{"formula": "Sc12Ni6P", "sg": "Im-3", "xc": "r2SCAN", "B0 [GPa]": 82}
{"formula": "Al2CuAgO4", "sg": "P-6m2, No. 187", "xc": "r2SCAN", "B0 [GPa]": 182}
{"formula": "RuSb2O6", "sg": "P42/mnm, No. 136", "xc": "r2SCAN", "B0 [GPa]": 190}
{"formula": "Sr(H2SO4)(HSO4)2", "sg": "P-1, No. 2", "xc": "r2SCAN+rVV10", "B0 [GPa]": 24}
{"formula": "Pd6Cu5Zn", "sg": "Cmmm, No. 65", "xc": "r2SCAN", "B0 [GPa]": 172}
{"formula": "YCo", "sg": "Cmcm, No. 63", "xc": "r2SCAN", "B0 [GPa]": 77}
{"formula": "YbO(OH)", "sg": "P21/m, No. 11", "xc": "r2SCAN", "B0 [GPa]": 122}
{"formula": "Tl3ClBr2", "sg": "P-3m1, No. 164", "xc": "PBEsol", "B0 [GPa]": 22}
{"formula": "Ti4TaCo5", "sg": "P4/mmm, No. 123", "xc": "r2SCAN", "B0 [GPa]": 170}
{"formula": "CaV2Ga4", "sg": "I4/mmm", "xc": "r2SCAN", "B0 [GPa]": 91}
{"formula": "C6H18N2O10Te2V2", "sg": "P21/c, No. 14", "xc": "r2SCAN+U+rVV10", "B0 [GPa]": 27}
{"formula": "BeCdSn2P4", "sg": "I-4, No. 82", "xc": "r2SCAN", "B0 [GPa]": 72}
{"formula": "CaMg2Rh", "sg": "Pnma, No. 62", "xc": "r2SCAN", "B0 [GPa]": 57}
{"formula": "Ba6Ga5N", "sg": "R-3c, No. 167", "xc": "r2SCAN", "B0 [GPa]": 30}
{"formula": "Ca2LaCu2GaO7", "sg": "P1, No. 1", "xc": "r2SCAN", "B0 [GPa]": 124}
{"formula": "Ni2Ga2Si", "sg": "P-3m1, No. 164", "xc": "r2SCAN", "B0 [GPa]": 159}